{"compound": "rhombohedral ZnB2O4 (zinc metaborate)", "space_group": "R-3", "method": "r2SCAN", "self-trapping energy for holes [eV]": 0.87, "depth of the in-gap state of the self-trapped hole [eV]": 2.31}
{"compound": "AgC4N3", "space_group": "Ima2", "method": "r²SCAN+rVV10", "remark": "no self-trapped carrier was found", "self-trapping energy for holes [eV]": 0.00}
{"compound": "rhombohedral Ba5OS4", "space_group": "R-3m", "method": "r2SCAN", "self-trapping energy for holes [eV]": 0.44, "depth of the in-gap state of the self-trapped hole [eV]": 1.23}